Calculated properties

Formula & Space group & Method & Result \\
\hline
Cd1 Sb2 Sr2 & Cmc21 & DFT-r2SCAN & unit cell volume 684.2 Å³; number of formula units Z 4 \\
LaNiGe2Si & I4mm & DFT-PBEsol & unit cell volume (10 atoms) 177.0 Å³ \\
yttrium fluoride & P-3c1 & DFT-r2SCAN & unit cell volume 275.5 Å³; number of atoms in the cell 24 \\
ZnRh2Se4 & Fd-3m & r²SCAN+rVV10 & unit cell volume (56 atoms) 1128 Å³ \\
Cd1 Mg1 Te2 & I-42d & DFT-r2SCAN & unit cell volume 552.0 Å³; number of atoms in the cell 16 \\
K2 Pd2 Sb1 & R-3m & DFT-r2SCAN & unit cell volume (hexagonal axes, Z = 3) 567.8 Å³; volume per atom 37.85 Å³ \\
Au1 Br4 K2 & P4/mmm & optB88-vdW & unit cell volume (Z = 1) 233.8 Å³ \\
Mo3 S5 Se3 W1 & P3m1 & MACE-MPA-0+D3(BJ) (machine-learned potential) & unit cell volume 223.2 Å³; number of formula units Z 1 \\
Co3 Fe4 O2 & I4/mmm & DFT-PBE & unit cell volume 194.2 Å³; number of formula units Z 2 \\
RhCo4Ag & P-6 & RPBE & unit cell volume 79.17 Å³; number of atoms in the cell 6; volume per atom 13.20 Å³ \\
As2 Ba1 P1 & C2/m & DFT-r2SCAN & unit cell volume (16 atoms) 434.8 Å³ \\
Hf2IrN2 & I4/mmm & DFT-r2SCAN & unit cell volume (Z = 2) 122.7 Å³ \\